At the HSE06 level, InMgKBr6 (P-31c) shows a calculated band gap of 4.1 eV.